DFT results

Crystal & Space group & System & Functional & Remark & Result & observed \\
\hline
Sc$_{2}$CaS$_{4}$ & #62 & calcium antisite on the scandium site (CaSc), 4c site (0.06, 0.25, 0.39) & HSE06 & further charges may be stable & transition level above valence band (0/-1) 0.03 eV; transition level below conduction band (0/-1) 2.24 eV & - \\
beta-gallia & - & zinc incorporated on the gallium sublattice (ZnGa), 4i site at (0.09, 0, 0.29) & r²SCAN with HSE06 band edges & further charges may be stable & transition level above valence band (0/-1) 1.48 eV; transition level below conduction band (0/-1) 2.70 eV & Ga2O3 (β, C2/m): defect level above the valence band = 0.79 eV (film, for Zn, deep acceptor, Zn on Ga site, Mg-Zn co-doped, optical absorption) \\
ZnTe & F-43m & Ni on Zn's site & r²SCAN+rVV10 with HSE06 band edges & - & transition level above valence band (0/-1) 1.12 eV; transition level below conduction band (0/-1) 1.20 eV; transition level above valence band (-1/-2) 2.12 eV; transition level below conduction band (-1/-2) 0.19 eV & - \\
non-crystalline SrTiO (atomic ratio Sr:Ti:O = 20:20:60) & - & carbon incorporated on the oxygen site (CO), mean value for the sites sampled & HSE06 & this method failed its lab check; a learned potential made the glass & transition level above valence band (+2/+1) 2.97 eV; transition level below conduction band (+2/+1) 1.83 eV; transition level above valence band (+1/0) 3.30 eV; transition level below conduction band (+1/0) 1.51 eV; transition level above valence band (0/-1) 3.66 eV; transition level below conduction band (0/-1) 1.15 eV & - \\
Ge$_{2}$SiO$_{6}$ & #15 & aluminum incorporated on the germanium sublattice (AlGe) & r²SCAN with HSE06 band edges & further charges may be stable & transition level above valence band (0/-1) 2.40 eV; transition level below conduction band (0/-1) 3.51 eV & - \\
2H-stannic sulfide & #164 & sulfur antisite on the tin site (SSn) & DD-RSH-CAM & further charges may be stable & transition level above valence band (+1/0) 0.54 eV; transition level below conduction band (+1/0) 2.26 eV & - \\
ordered Mg$_{0.5}$Hg$_{0.5}$Se & #156 & mercury antisite on the selenium site (HgSe) & DD-RSH-CAM & further charges may be stable & transition level above valence band (+2/0) 1.45 eV; transition level below conduction band (+2/0) 0.17 eV & - \\
CdGaAsS & R3m & In on Cd's site & HSE06 & - & transition level above valence band (+1/0) 1.39 eV; transition level below conduction band (+1/0) 0.00 eV & - \\
marrite (PbAgAsS$_{3}$) & - & fluorine incorporated on the sulfur sublattice (FS), site multiplicity 4, Wyckoff letter e, coordinates 0.28 0.05 0.16 & r²SCAN with HSE06 band edges & further charges may be stable & transition level above valence band (+1/-1) 1.20 eV; transition level below conduction band (+1/-1) 0.88 eV & - \\
Pb$_{2}$BO$_{3}$Br & #150 & interstitial hydrogen (H$_{i}$) & HSE06 & - & transition level above valence band (+1/-1) 2.85 eV; transition level below conduction band (+1/-1) 1.44 eV & - \\
In$_{2}$CaF$_{8}$ & #12 & fluorine vacancy (VF), 4i site at (0.19, 0, 0.81) & HSE06 & - & transition level above valence band (+1/0) 5.81 eV; transition level below conduction band (+1/0) 1.09 eV; transition level above valence band (0/-1) 5.82 eV; transition level below conduction band (0/-1) 1.08 eV & - \\
HgCu$_{2}$SiSe$_{3}$S & #8 & phosphorus incorporated on the silicon sublattice (PSi) & r²SCAN with HSE06 band edges & - & transition level above valence band (+1/0) 1.07 eV; transition level below conduction band (+1/0) 0.01 eV & - \\
ScNbO$_{4}$ (scandium orthoniobate) & #30 & nitrogen incorporated on the oxygen sublattice (NO), 4c site (0.34, 0.74, 0.57) & HSE06 & further charges may be stable & transition level above valence band (+3/-1) 1.94 eV; transition level below conduction band (+3/-1) 2.97 eV & - \\
Hg2Ge2AsP3 & C2 & O on As's site & HSE06 & - & transition level above valence band (+1/0) 0.49 eV; transition level below conduction band (+1/0) 0.00 eV & - \\
alpha-strontium metasilicate & #15 & phosphorus incorporated on the silicon sublattice (PSi), site multiplicity 4, Wyckoff letter e, coordinates 0 0.83 0.25 & HSE06 & - & transition level above valence band (+1/-1) 4.94 eV; transition level below conduction band (+1/-1) 1.48 eV & - \\
Ag$_{2}$ZrSe$_{2}$O$_{6}$F$_{2}$ & #64 & nitrogen incorporated on the oxygen sublattice (NO), Wyckoff site 8f, x = 0, y = 0.24, z = 0.92 & DD-RSH-CAM & - & transition level above valence band (0/-1) 2.36 eV; transition level below conduction band (0/-1) 3.18 eV & - \\
Ba$_{3}$BO$_{3}$P & #194 & nitrogen incorporated on the oxygen sublattice (NO) & DD-RSH-CAM & further charges may be stable & transition level above valence band (0/-1) 0.86 eV; transition level below conduction band (0/-1) 2.02 eV & - \\
Y$_{4}$Al$_{2}$O$_{9}$ (yttrium aluminium monoclinic) & #14 & nitrogen incorporated on the oxygen sublattice (NO), site multiplicity 4, Wyckoff letter e, coordinates 0.43 0.24 0.62 & HSE06 & - & transition level above valence band (+3/+2) 1.22 eV; transition level below conduction band (+3/+2) 4.82 eV; transition level above valence band (0/-1) 2.32 eV; transition level below conduction band (0/-1) 3.72 eV & - \\
C$_{28}$H$_{20}$Br$_{2}$HgN$_{8}$O$_{2}$ & #2 & fluorine incorporated on the oxygen sublattice (FO) & DD-RSH-CAM & further charges may be stable & transition level above valence band (+1/0) 1.42 eV; transition level below conduction band (+1/0) 2.20 eV & - \\
TiScSbO$_{6}$ & #163 & oxygen vacancy (VO) & HSE06 & further charges may be stable & transition level above valence band (+2/0) 2.52 eV; transition level below conduction band (+2/0) 1.92 eV & - \\
orthorhombic perovskite strontium hafnium oxide & #62 & aluminum incorporated on the hafnium sublattice (AlHf) & r²SCAN with HSE06 band edges & - & transition level above valence band (0/-1) 1.09 eV; transition level below conduction band (0/-1) 4.76 eV & - \\
K$_{2}$ZrB$_{2}$O$_{6}$ & #166 & oxygen self-interstitial (O$_{i}$) & HSE06 & - & transition level above valence band (0/-2) 2.48 eV; transition level below conduction band (0/-2) 2.82 eV & - \\
AlTaO4 & I41md & Ti on Ta's site & HSE06 & further charges may be stable & transition level above valence band (-1/-2) 4.01 eV; transition level below conduction band (-1/-2) 0.26 eV & - \\
zinc-blende cadmium(II) selenide & #216 & indium incorporated on the cadmium sublattice (InCd) & HSE06 & further charges may be stable & transition level above valence band (+1/0) 1.51 eV; transition level below conduction band (+1/0) 0.01 eV & - \\
HfO2 & Pca21 & O vacancy & PBE0 & - & transition level above valence band (+2/+1) 4.11 eV; transition level above valence band (+1/0) 4.26 eV; transition level above valence band (0/-1) 5.73 eV; transition level above valence band (-1/-2) 5.92 eV & - \\
AuAgBa$_{4}$O$_{6}$ & #63 & oxygen self-interstitial (O$_{i}$) & r²SCAN with HSE06 band edges & further charges may be stable & transition level above valence band (0/-1) 0.98 eV; transition level below conduction band (0/-1) 2.08 eV; transition level above valence band (-1/-2) 2.22 eV; transition level below conduction band (-1/-2) 0.84 eV & - \\
SrCuAs & P63/mmc & interstitial H & DD-RSH-CAM & - & transition level above valence band (0/-1) 0.00 eV; transition level below conduction band (0/-1) 0.64 eV & - \\
ordered Mg$_{0.5}$Zn$_{0.5}$O & #166 & aluminum incorporated on the magnesium sublattice (AlMg) & DD-RSH-CAM & - & transition level above valence band (+1/0) 6.03 eV; transition level below conduction band (+1/0) 0.02 eV & - \\
MgAg$_{2}$GeO$_{4}$ & #82 & nitrogen incorporated on the oxygen sublattice (NO) & r²SCAN with HSE06 band edges & - & transition level above valence band (+1/0) 0.71 eV; transition level below conduction band (+1/0) 1.27 eV; transition level above valence band (0/-1) 1.85 eV; transition level below conduction band (0/-1) 0.13 eV & - \\
wurtsalt ZrZnN$_{2}$ & - & carbon incorporated on the nitrogen sublattice (CN), on the 1c lattice site with fractional coordinates 2/3, 1/3, 0.19 & r²SCAN with HSE06 band edges & further charges may be stable & transition level above valence band (0/-1) 0.70 eV; transition level below conduction band (0/-1) 2.51 eV & - \\
brownmillerite barium indium oxide & - & oxygen self-interstitial (O$_{i}$) & r²SCAN with HSE06 band edges & further charges may be stable & transition level above valence band (-1/-2) 1.01 eV; transition level below conduction band (-1/-2) 1.18 eV & - \\
GeSi3 & P-4m2 & N on Ge's site & DD-RSH-CAM & - & transition level above valence band (+1/0) 0.26 eV; transition level below conduction band (+1/0) 0.63 eV; transition level above valence band (0/-1) 0.78 eV; transition level below conduction band (0/-1) 0.11 eV & - \\